Compound	Space group	System	Theory	Remark	Result
BaPtCuAl5	No. 44	-	r2SCAN	-	Vzz at the Ba nucleus 11.0 ×10²¹ V/m²; Ba quadrupolar asymmetry parameter ηQ 0.25; Ba quadrupolar coupling magnitude 62.7 MHz; highest-frequency Ba NQR line 31.7 MHz
marcasite-type FeP2	Pnnm	Se on P's site, in the growth that favours it most	r2SCAN with HSE06 band edges	further charges may be stable	formation energy in the +1 charge state with the Fermi level at the valence band maximum -0.46 eV
KMnCl3 (potassium manganese chloride)	No. 127	(100) facet, film thickness 3.4 Å	r2SCAN	not the ground state	largest single-site spin moment (m_max) 4.515 μB
CsIn2Sb2 (015) surface	No. 71	-	r2SCAN+rVV10	-	work function 3.4 eV
a-NbZrYScOx (Nb:Zr:Y:Sc = 34:30:20:16)	-	-	r2SCAN+rVV10	a learned potential made the glass; this method failed its lab check; its conductivities tend to be low	Allen-Feldman thermal conductivity at 300 K 0.964 W m⁻¹ K⁻¹; thermal diffusivity α at 300 K 0.395 mm²/s
Sm3CuSnS7	No. 173	-	r2SCAN	-	k²_max (thickness-shear mode) 14.7 %; maximum effective transverse piezoelectric coefficient e31,f 1.08 C m⁻²; (e31,f²/ε)_max 7.6 GPa
monoclinic silver carbonate	-	+1.5% [100] uniaxial strain	r2SCAN	-	electron effective mass m* 0.72 m_e
half-Heusler TbNiSb	No. 216	-	HSE06	-	300 K conductivity-to-relaxation-time ratio (undoped) 0.00067 ×10¹⁸ per Ω m s; 600 K conductivity-to-relaxation-time ratio (undoped) 0.16 ×10¹⁸ per Ω m s; 900 K conductivity-to-relaxation-time ratio (undoped) 1.2 ×10¹⁸ per Ω m s